NiFeHTeO6 (P2_1)
functional: r²SCAN+U
E_f: -1.30 eV atom⁻¹

V-Ni-Pd compound V4Ni2Pd (Cmmm)
functional: DFT (r2SCAN)
E_f: -0.12 eV atom⁻¹

ordered Hf0.875Zr0.125O2 (P1)
functional: hybrid DFT (HSE06)
E_f: -3.61 eV atom⁻¹

Au4Te2SeS (Cm)
functional: PET-MAD-S 1.6 (machine-learned potential)
E_f: 0.06 eV atom⁻¹

nickel lead hydride (NiPbH6) (R-3m)
functional: DFT (PBEsol)
E_f: 0.14 eV atom⁻¹

Pr2SiO4Te (P21/c)
functional: DFT (r2SCAN)
E_f: -3.15 eV atom⁻¹

MnGeO4 (P4_2/m)
functional: DFT (r2SCAN)
E_f: -1.91 eV atom⁻¹

KBH4 (R-3m)
functional: DFT (r2SCAN)
E_f: -0.45 eV atom⁻¹
expt.: KBH4 (Fm-3m): formation enthalpy = -227.4 kJ/mol (298 K)

B6PoO12 (R-3)
functional: DFT (r2SCAN)
E_f: -2.07 eV atom⁻¹

Zr3TiO8 (I-42m)
functional: r²SCAN+rVV10
E_f: -3.68 eV atom⁻¹

cesium sodium lead bromide (Cs3Na3PbBr8) (R-3m)
functional: r²SCAN+rVV10
E_f: -1.71 eV atom⁻¹

indium chloride (InCl2) (Pnna)
functional: r²SCANh
E_f: -1.24 eV atom⁻¹
expt.: InCl2 (phase not stated): formation enthalpy = -86.7 kcal/mol (298 K)

titanium rhodium germanide (TiRhGe) (Pnma)
functional: DFT (r2SCAN)
E_f: -0.82 eV atom⁻¹

cesium silver fluoride (Cs3Ag2F7) (I4/mmm)
functional: DFT (r2SCAN)
E_f: -2.21 eV atom⁻¹

Hf4BCS2 (P2/m)
functional: DFT (r2SCAN)
E_f: -1.36 eV atom⁻¹

rubidium potassium sulfide (RbKS5) (Cm)
functional: vdW-DF-C09
E_f: -0.87 eV atom⁻¹

2H-BaCoO3 (P6_3/mmc)
functional: DFT (r2SCAN)
E_f: -2.05 eV atom⁻¹

NaPbErCl6 (P-31c)
functional: r²SCAN+rVV10
E_f: -2.15 eV atom⁻¹

potassium silver vanadium selenide (K2AgVSe4) (Fddd)
functional: r²SCAN+rVV10
E_f: -0.99 eV atom⁻¹

tantalum oxide (TaO2) (P2_1/c)
functional: vdW-DF2
remark: doubtful: it includes the strain energy of another functional's geometry
E_f: -2.93 eV atom⁻¹

B2Al4P3As3 (P3m1)
functional: DFT-LDA
E_f: -0.13 eV atom⁻¹

Ba-Sr-Ca-Pt compound BaSr2CaPt (P4/mmm)
functional: DFT (r2SCAN)
E_f: -0.44 eV atom⁻¹

barium zinc antimonide (BaZn2Sb2) (P-3m1)
functional: hybrid DFT (HSE06)
remark: doubtful: it includes the strain energy of another functional's geometry
E_f: -0.64 eV atom⁻¹

Ca-Ta-Ir compound Ca2TaIr3 (P6_3/mmc)
functional: DFT (r2SCAN)
E_f: -0.62 eV atom⁻¹

Mo3WO12 (P1)
functional: DFT (r2SCAN)
E_f: -2.13 eV atom⁻¹

ZrSiC2 (P3m1)
functional: DFT (r2SCAN)
E_f: -0.15 eV atom⁻¹

Pb2ScSbO6 (R3)
functional: DFT (r2SCAN)
E_f: -2.06 eV atom⁻¹

Ba3CaLa2Cu6O14 (Cmm2)
functional: DFT (r2SCAN)
E_f: -2.04 eV atom⁻¹

Ti-Co-Pt-Zn compound TiCoPtZn (F-43m)
functional: DFT (r2SCAN)
E_f: -0.64 eV atom⁻¹

actinium scandium hafnium oxide (AcScHfO5) (Pbam)
functional: DFT (r2SCAN)
E_f: -3.80 eV atom⁻¹

YbPdAl (Pnma)
functional: DFT (r2SCAN)
E_f: -0.85 eV atom⁻¹

ordered Sn0.25Si0.75 (P-4m2)
functional: DFT (r2SCAN)
E_f: 0.13 eV atom⁻¹